First-principles data

Crystal; Space group; System; Theory; Remark; Result
SnSi₅; Imm2, #44; -; PBEsol; doubtful: the gap is so narrow that the bands may be inverted; direction-averaged hole mass m_h (harmonic mean) 0.190 mₑ
Pb₃Cd₂S₃Te₂; R3m, #160; +3% uniaxial strain along [1-100]; PBEsol; -; "direction-averaged hole mass m_h (harmonic mean) 0.443 mₑ; strain energy 3.296 meV/atom; σ (uniaxial, tension positive) 1.372 GPa"
ThOHBr; R3̄m, #166; -; r2SCAN+D3(BJ); -; direction-averaged hole mass m_h (harmonic mean) 0.815 mₑ
Cu₂ScAlO₄; R3̄m, #166; 1 + 1 superlattice; PBEsol; doubtful: two programs disagree under PBEsol; direction-averaged hole mass m_h (harmonic mean) 1.079 mₑ
Ge₂MgSe₂Te; Immm, #71; -; TASK; -; direction-averaged hole mass m_h (harmonic mean) 0.106 mₑ
Ge₃Se₄O₂; P1, #1; -; r2SCAN; -; "direction-averaged hole mass m_h (harmonic mean) 1.172 mₑ; highest Gamma-point phonon wavenumber of the calculated cell 793.8 cm^-1; E_mix (ref. GeO₂ and GeSe₂, both P3121) 82.17 meV/atom"
Cu₃P; Pm3̄m, #221; -; optB88-vdW; -; direction-averaged hole mass m_h (harmonic mean) 0.762 mₑ
BaSbAsO₆; P312, #149; -; HSE06; doubtful; direction-averaged hole mass m_h (harmonic mean) 2.817 mₑ
KSnH; P2₁/m, #11; -; r2SCAN; -; "direction-averaged hole mass m_h (harmonic mean) 0.494 mₑ; shear modulus (VRH average) 10.39 GPa; polycrystalline Young's modulus (Hill) 25.78 GPa; Poisson's ratio (Hill) 0.241; speed of sound (longitudinal, polycrystalline) 3.080 km s⁻¹"
C₁₂H₈O₄S₄; C222₁, #20; -; r2SCAN+D3(BJ); doubtful; direction-averaged hole mass m_h (harmonic mean) 8.991 mₑ
Au2Sc2SeS3; Cm; -; WC; -; direction-averaged hole mass m_h (harmonic mean) 0.792 mₑ
RbIrTe₂; P6₃/mmc, #194; -; vdW-DF3-opt2; -; direction-averaged hole mass m_h (harmonic mean) 1.279 mₑ
PtTeBr₂; P2₁/m, #11; -; rVV10; -; direction-averaged hole mass m_h (harmonic mean) 0.773 mₑ
SrAs₂Se₃S; P1, #1; -; r2SCAN; -; "direction-averaged hole mass m_h (harmonic mean) 1.406 mₑ; shear modulus (VRH average) 8.74 GPa; polycrystalline Young's modulus (Hill) 22.98 GPa; E_mix (ref. SrAs₂S₄ and SrAs₂Se₄, both P1) -10.75 meV/atom; Poisson's ratio (Hill) 0.315; speed of sound (longitudinal, polycrystalline) 2.793 km s⁻¹"
PbTi₂GeO₆; Fm3̄m, #225; at 8 GPa; r2SCAN; -; direction-averaged hole mass m_h (harmonic mean) 0.437 mₑ
InAlPSb; P-4m2; -; r2SCAN; -; "direction-averaged hole mass m_h (harmonic mean) 0.185 mₑ; shear modulus (VRH average) 32.69 GPa; polycrystalline Young's modulus (Hill) 83.33 GPa; elastic stiffness c11 114.0 GPa; elastic stiffness c12 25.08 GPa"
chalcopyrite CuAlSe₂; -; +1.5% biaxial strain in the (100) plane; LDA; -; "direction-averaged hole mass m_h (harmonic mean) 0.351 mₑ; strain energy 2.433 meV/atom; average in-plane stress (σ_xx + σ_yy)/2 (tensile > 0) 1.205 GPa"
In₂S₃; R3̄c, #167; +3.6% shear strain between [11-20] and [1-100]; r2SCAN; -; "direction-averaged hole mass m_h (harmonic mean) 0.680 mₑ; strain energy 2.595 meV/atom; stress in shear 1.026 GPa"
K₂HgSiTe₄; I4̄2m, #121; -; HSE06; doubtful; direction-averaged hole mass m_h (harmonic mean) 0.748 mₑ
CsICl₆; R3̄, #148; -1.5% biaxial strain in the (0001) plane; PBEsol+D3(BJ); -; "direction-averaged hole mass m_h (harmonic mean) 1.489 mₑ; strain energy 1.794 meV/atom; average in-plane stress (σ_xx + σ_yy)/2 (tensile > 0) -0.750 GPa"
SrTe₃; P4/mbm, #127; -; TASK; doubtful: the cell's symmetry or starting geometry may have kept it from a lower structure; direction-averaged hole mass m_h (harmonic mean) 0.498 mₑ
vacancy-ordered double perovskite Cs₂TeBr₆; -; -0.75% uniaxial strain along [001]; HSE06; doubtful; direction-averaged hole mass m_h (harmonic mean) 1.963 mₑ
SrAu₂GeS₂Se₂; C2, #5; -; TASK; -; direction-averaged hole mass m_h (harmonic mean) 0.723 mₑ
MgTa2O6; P42/mnm; -4.5% biaxial strain in the (001) plane; PBEsol; -; "direction-averaged hole mass m_h (harmonic mean) 1.755 mₑ; strain energy 51.60 meV/atom; average in-plane stress (σ_xx + σ_yy)/2 (tensile > 0) -16.72 GPa"